First-principles data

[r²SCAN and HSE06] F6InPt in P-1: strongest infrared line wavenumber = 527 cm⁻¹, maximum IR mode intensity = 532 km/mol, sum of IR intensities = 2046 km/mol, largest ω_LO among the polar modes = 620 cm⁻¹
[r2SCAN meta-GGA] Pd8Zn2Al in C2/m: electric field gradient (EFG) V_zz at zinc nuclei = -1.77 ×10²¹ V/m², asymmetry parameter η of the Zn EFG tensor = 0.03, magnitude of e²qQ/h at the Zn site = 5.23 MHz, highest nuclear quadrupole resonance frequency of zinc = 1.57 MHz, electric field gradient (EFG) V_zz at aluminum nuclei = -1.08 ×10²¹ V/m², asymmetry parameter η of the Al EFG tensor = 0.67
[r2SCAN meta-GGA] Sr8Te3Se3 in C2/m: density of states within about 0.4 eV of the Fermi energy = 0.235 states/eV per atom, energy relative to the composition-weighted average of Sr4Te3 and Sr4Se3 in their R-3m forms = 23.20 meV atom⁻¹
[r2SCAN meta-GGA] N2Sc3Sn2Zr in P3m1: absorption cross section per unit volume of a small sphere in water from 400 to 700 nm = 16 μm²/μm³, absorption cross section per unit volume of a small sphere in water from 700 to 1350 nm = 6.2 μm²/μm³
[r2SCAN meta-GGA] AsTa in I4_1md, Al at infinite dilution (remark: it replaces As): solution enthalpy at the solid solubility limit = 1.93 eV, volume change ΔV = 2.1 Å³ per solute atom
[r2SCAN meta-GGA] La3Rh2Ge4 in C2/m: absorption cross section per unit volume of a small sphere in water from 400 to 700 nm = 16 μm²/μm³, absorption cross section per unit volume of a small sphere in water from 700 to 1350 nm = 5.3 μm²/μm³
[r²SCAN+rVV10] Br6LiNaPu in P-31c: effective density of states in the valence band at 300 K = 1.4e+20 cm⁻³, energy separation to the next valence band of the same spin = 0.03 eV, energy spacing ΔE between the α- and β-spin valence-band tops = 0.41 eV
[r2SCAN meta-GGA] AgBiS4Zr in Imma: Ag a-axis RMS displacement at 298 K = 0.145 Å, root-mean-square displacement of silver atoms along b at 298 K = 0.146 Å, rms displacement of Ag along c at 298 K = 0.131 Å, Bi a-axis RMS displacement at 298 K = 0.119 Å, root-mean-square displacement of bismuth atoms along b at 298 K = 0.106 Å, rms displacement of Bi along c at 298 K = 0.110 Å
[r2SCAN meta-GGA] BaF2MoO5Te in P2_1/c: effective mass of electrons along the crystallographic c axis = 2.2 m0, electron mass parallel to the b-axis = 5.0 m0, effective mass of electrons normal to the (100) plane = 20 m0
[r²SCAN+rVV10] CaSb5Sc4 in Immm: Sc 3d PDOS per atom integrated over occupied states = 1.8, band center ε_3d − E_F of occupied Sc states = -1.63 eV, Sb 5s PDOS per atom integrated over occupied states = 1.6, band center ε_5s − E_F of occupied Sb states = -8.71 eV, Sb 5p PDOS per atom integrated over occupied states = 4.1, band center ε_5p − E_F of occupied Sb states = -1.84 eV
[r2SCAN meta-GGA] BaPdZn in P-6m2: electric field gradient (EFG) V_zz at barium nuclei = -7.44 ×10²¹ V/m², asymmetry parameter η of the Ba EFG tensor = 0.00, magnitude of e²qQ/h at the Ba site = 42.5 MHz, highest nuclear quadrupole resonance frequency of barium = 21.2 MHz, electric field gradient (EFG) V_zz at palladium nuclei = 6.18 ×10²¹ V/m², asymmetry parameter η of the Pd EFG tensor = 0.00
[DFT (PBEsol)] AlCuIr in Imma: cell volume per atom = 13.9 Å^3/atom
[r2SCAN meta-GGA] Al5NiY in P4/mmm: modulus of rigidity (G) = 73.1 GPa, Young modulus = 175 GPa, Poisson's ratio = 0.20, mass density = 3.91 g/cm³, bulk modulus (K) = 97.3 GPa, universal anisotropy factor A_U = 0.18
[r²SCAN+U shifted to the HSE06 gap] FFeNbO3 in P2_1/m: long-wavelength refractive index = 2.04, ε_∞ = 4.18, refractive index at 589 nm = 2.11, optical birefringence (λ → ∞) = 0.175, double refraction for 589 nm light = 0.191, ν_d = 22
[r2SCAN meta-GGA] cubic Laves phase Co2Zr: partial DOS of Zr 4d states at E_F per eV and Zr atom = 0.70, partial DOS of Co 3d states at E_F per eV and Co atom = 0.42
[r2SCAN meta-GGA] Ba3O9WY2 in P-3m1: bulk modulus = 132 GPa
[r2SCAN meta-GGA] W5Ge3 in I4/mcm: distance between nearest germanium atoms = 2.51 Å, distance between nearest tungsten atoms = 2.51 Å, nearest-neighbour bond length d(W–Ge) = 2.58 Å
[r²SCAN+rVV10 with HSE06 band edges] orthorhombic calcium sulfate (010)/orthorhombic Ag2BaSnS4(001) heterojunction: valence band step from Ag2BaSnS4 to CaSO4 = -3.58 eV, conduction band step from Ag2BaSnS4 to CaSO4 = 3.32 eV
[GW (G₀W₀@r²SCAN)] olivine-type CaGeMgO4: theoretical energy band gap = 6.78 eV
[r2SCAN meta-GGA] Cs2O12Pa3Pt in R-3m: cell volume per atom = 19.4 Å^3/atom
[r²SCAN shifted to the HSE06 gap] Cs2NpO6Rb3 in C2/m: lowest photon energy with direct absorption coefficient α_dir ≥ 1 μm⁻¹ = 4.27 eV, theoretical energy difference ΔE (absorption onset minus band gap) = 1.02 eV, lowest photon energy with direct absorption coefficient α_dir ≥ 10 μm⁻¹ = 4.39 eV, 589 nm absorption coefficient due to k-conserving transitions = 0.00 per μm, ideal solar cell efficiency for a 0.5 μm thick absorber with direct absorption only = 0.2 %
[r²SCAN+rVV10] FrH3K2 in P-3m1: electron band mass = 0.53 m0
[r2SCAN meta-GGA] Ca2In in Pnma, neutral V(In) defect, In-rich: energy of formation = 1.71 eV
[the Boltzmann equation for a metal (on r²SCAN's electron-phonon coupling, with PBEsol's spin-orbit correction)] MgNi2-type TaZn2: electron MFP at 300 K (r²SCAN, incl. SOC correction if any) = 9.7 nm, resistivity due to phonon scattering at 300 K, calculated with the r2SCAN functional and any correction for spin-orbit interaction = 31.50 μΩ·cm, 300 K resistivity of 8-nm-wide square nanowires from r2SCAN, corrected for spin-orbit interaction where applicable = 60.6 μΩ·cm, Drude scattering time τ at 300 K = 20.7 fs, resistivity anisotropy ρ_max/ρ_min (r2SCAN, with any spin-orbit correction) = 1.09, r2SCAN electron-phonon resistivity at 300 K in the lowest-resistivity direction, including any SOC correction = 29.73 μΩ·cm